Computed values

## SrGeTeO$_6$ (space group P312, #149), lanthanum-for-strontium substitution ($\mathrm{La_{Sr}}$), defect formation energy minimized over growth conditions
r2SCAN with HSE06 band edges results
remark: further charges may be stable
charge-state +1 formation energy (E$_F$ at the VB maximum): -3.30 eV
charge-state -1 formation energy (E$_F$ at the VB maximum): 6.13 eV